Calculated properties

Formula & Space group & Method & Result \\
\hline
tetragonal Ca₂CuFeO₃S & P4/nmm & DFT-r2SCAN & conventional cell volume (Z = 2) 216.0 Å³; volume per atom 13.50 Å³ \\
WRu3 & P4/mmm & DFT-r2SCAN & cell volume V 56.64 Å³; number of formula units Z 1; volume per atom 14.16 Å³ \\
CdZn4Se3Te2 & Cm & Stillinger-Weber (force field) & conventional cell volume 518.6 Å³; number of atoms in the cell 20; volume per atom 25.93 Å³ \\
monoclinic MgSnO₃ & P2₁/m & DFT-r2SCAN & unit-cell volume (Z = 2) 130.6 Å³; volume per atom 13.06 Å³ \\
tetragonal Au₅Pt₃ & P4/mmm & DFT-r2SCAN & volume of the unit cell (8 atoms) 132.8 Å³; volume per atom 16.60 Å³ \\
In4BP5 & Cm & DFT-PBE & cell volume 457.5 Å³; number of formula units Z 2 \\
HfZrSn2Se8 & C2/m & DFT-PBE & volume of the unit cell 662.4 Å³; number of formula units Z 2 \\
Li2SrCu2As2 & R-3m & DFT-PBEsol & volume of the conventional unit cell (hexagonal axes) 362.2 Å³; number of formula units Z 3 \\
monoclinic CuSi₂AsP₂ & Cc & r2SCAN+rVV10 & volume of the unit cell (Z = 4) 445.4 Å³ \\
hexagonal TcMn₂C & P6₃/mmc & DFT-r2SCAN & unit-cell volume 88.32 Å³; number of formula units Z 2 \\
V6Zn2N & P4/mmm & DFT-PBEsol & cell volume V (9 atoms) 109.0 Å³; volume per atom 12.11 Å³ \\
triclinic ZnGe₂O₅ & P1̄ & DFT-PBEsol & cell volume V 167.3 Å³; number of atoms in the cell 16 \\